We ran HSE06 on KMgFe(PO4)2 [P21/c, No. 14] and found that its largest magnitude of the magnetisation integrated over one Fe-centred atomic sphere is 3.98 μ_B.
When Li2NbO2N [C2/c, No. 15] is calculated with r2SCAN + spin-orbit coupling, the spin-orbit-induced spin splitting in the valence band is 0.00 meV, the coefficient α of the SOC-induced valence-band spin splitting is 0.00 eV Å, the energy separation of the spin-split conduction bands is 0.00 meV and the spin-splitting coefficient αCB is 0.00 eV Å.
When Cs2Gd6N2Te7 [C2/m, No. 12] is calculated with r2SCAN+rVV10, the nearest-neighbour Gd–N distance is 2.17 Å, the nearest-neighbour Gd–Te distance is 3.06 Å and the nearest-neighbour Cs–Te distance is 3.82 Å.
When Fm-3m CeO2(110) on Fddd Sc2S3(001) is calculated with r2SCAN+rVV10 with HSE06 band edges, the band offset VBM(CeO2) − VBM(Sc2S3) is -1.81 eV and the band offset CBM(CeO2) − CBM(Sc2S3) is -0.26 eV.
We ran LDA on MgPtPd2 [P4/mmm] and found that its lowest zone-center optical phonon frequency (negative if imaginary) is 133.0 cm⁻¹.
We ran r²SCAN on W3Ir5 [Amm2, No. 38] (with the lattice vectors of V3Ir5) and found that its lowest zone-center optical phonon frequency (negative if imaginary) is 117.6 cm⁻¹.
When AuGaSn [F-43m, No. 216] is calculated with r²SCAN (remark: without LO-TO splitting), the maximum zone-center phonon frequency (no LO-TO splitting) is 132 cm⁻¹.
When Sc2MnAuC [P4/mmm] (at 4 GPa) is calculated with PBEsol (remark: not the ground state; without LO-TO splitting), the maximum zone-center phonon frequency (no LO-TO splitting) is 807 cm⁻¹.
We ran r2SCAN+rVV10 on 155Gd Mössbauer spectroscopy of GdO(IO3) [Pca21, No. 29] and found that its Gd Mössbauer isomer shift with respect to a source in SmPd3 is 0.54 mm/s, its nuclear quadrupole coupling constant of gadolinium is 7.36 mm/s, its principal EFG component Vzz at the Gd site is 16.7 ×10²¹ V/m² and its asymmetry parameter of the electric field gradient at Gd is 0.30.
When AgCuAl2 [I-4m2, No. 119] is calculated with HSE06, the volume per atom is 15.2 Å3/atom.
When KBeScSe3 [Cmcm, No. 63] is calculated with HSE06, the calculated smallest direct band-gap energy Eg,dir is 2.61 eV and the calculated band gap including spin-orbit coupling is 2.44 eV.
We ran r²SCAN on Mg2ZnO3 [P-3m1, No. 164] (for T = 300 K) and found that its frequency below which phonons contribute 50% of κL is 118 cm⁻¹ and its frequency below which phonons contribute 90% of κL is 377 cm⁻¹.
When Na2AlRhO4 [C2/m, No. 12] is calculated with r²SCAN, the shear modulus of elasticity is 93 GPa and the Young's modulus is 229 GPa.
We ran r2SCAN + spin-orbit coupling on holes in Sr2MgTeO6 [C2/m] and found that its 600 K Seebeck coefficient when doped to 1e+18 carriers per cubic centimeter is 796 μV K⁻¹, its 600 K Seebeck coefficient when doped to 1e+19 carriers per cubic centimeter is 598 μV K⁻¹, its 600 K Seebeck coefficient when doped to 1e+20 carriers per cubic centimeter is 400 μV K⁻¹ and its 600 K Seebeck coefficient when doped to 1e+21 carriers per cubic centimeter is 207 μV K⁻¹.
We ran the study of a defect (r2SCAN, against HSE06's band edges) on P on Bi's site in Ca2Bi2O5 [P-1] and found that its mid-gap defect formation energy in the most favourable chemical-potential limit is 1.34 eV.
We ran r²SCAN on AgGaTeSe [Cc, No. 9] (temperature: 300) and found that its max. principal κL (300 K, BTE, r2SCAN) is 1.07 W/(m K), its direction-averaged phonon thermal conductivity of the isotopically pure crystal at 300 K from the Boltzmann transport equation with r2SCAN is 1.03 W/(m K), its Γ_4ph/Γ_total of heat-carrying phonons at 300 K (r2SCAN, BTE) is 22.0 %, its κ-weighted median phonon MFP (r2SCAN, BTE, 300 K) is 27.6 nm, its aa component of the lattice thermal conductivity tensor at 300 K (BTE with r2SCAN force constants) is 1.03 W/(m K) and its BTE-calculated b-direction phonon thermal conductivity κph at 300 K in r2SCAN is 1.00 W/(m K).
We ran r2SCAN+rVV10 on monolayer Bi2Se3 on Td-MoTe2 and found that its unrelaxed work of adhesion is 0.270 J/m², its interlayer spacing at the contact is 3.219 Å, its work function Φ of the contact is 4.830 eV and its vacuum-level shift ΔE_vac upon sheet adsorption is 0.158 eV.
We ran r2SCAN+U on nickel sulfate [Pmn21, No. 31] (for T = 600 K) and found that its cubic force at classical thermal amplitudes (% of harmonic) is 18, its percentage contribution of four-phonon processes to the scattering of heat-carrying phonons is 12 and its coherences' conductivity κC as a percentage of total lattice thermal conductivity is 10.
We ran r2SCAN + spin-orbit coupling on electron transport in RbLiCrO4 [P31c, No. 159] (remark: The electrons are so heavy that they may hop rather than move in bands, which the calculation assumes) and found that its 600 K Seebeck coefficient when doped to 1e+18 carriers per cubic centimeter is -854 μV K⁻¹, its 600 K Seebeck coefficient when doped to 1e+19 carriers per cubic centimeter is -656 μV K⁻¹, its 600 K Seebeck coefficient when doped to 1e+20 carriers per cubic centimeter is -457 μV K⁻¹ and its 600 K Seebeck coefficient when doped to 1e+21 carriers per cubic centimeter is -257 μV K⁻¹.
We ran r2SCAN+rVV10 shifted to the HSE06 gap on Rb5CuO2Te [P4/mmm] and found that its RI (long-wavelength limit) is 1.80, its high-frequency dielectric constant ε∞ is 3.25, its refractive index n (λ = 589 nm) is 1.88, its long-wavelength refractive-index anisotropy is 0.037, its birefringence (λ = 589 nm) is 0.054 and its direct absorption onset at α = 1 μm⁻¹ is 2.72 eV.
We ran HSE06 + spin-orbit coupling on holes in BiMgO(AsO4) [P-1] and found that its 300 K Seebeck coefficient when doped to 1e+18 carriers per cubic centimeter is 638 μV K⁻¹, its 300 K Seebeck coefficient when doped to 1e+19 carriers per cubic centimeter is 440 μV K⁻¹, its 300 K Seebeck coefficient when doped to 1e+20 carriers per cubic centimeter is 248 μV K⁻¹ and its 300 K Seebeck coefficient when doped to 1e+21 carriers per cubic centimeter is 92 μV K⁻¹.
We ran PBEsol on La2Er2In2O [I4/mmm, No. 139] and found that its calculated density is 7.781 g/cc, its average nearest-neighbor distance is 2.707 Å, its lattice parameter along the a axis is 4.713 Å, its unit-cell parameter c is 16.49 Å and its mean Er-site bond distance (CN = 2) is 2.356 Å.
We ran r2SCAN+U shifted to the HSE06 gap on ordered Sr1.5Ca0.5MnTiO6 [Cmm2, No. 35] and found that its RI (long-wavelength limit) is 2.37, its high-frequency dielectric constant ε∞ is 5.62, its refractive index n (λ = 589 nm) is 2.56, its long-wavelength refractive-index anisotropy is 0.002, its birefringence (λ = 589 nm) is 0.006 and its direct absorption onset at α = 1 μm⁻¹ is 2.52 eV.
When a neutral Be vacancy defect in BeSnAsP [I212121, No. 24] (μ_Be at the Be-rich limit) is calculated with r²SCAN, the total moment difference (final − initial) is 0.0 μ_B.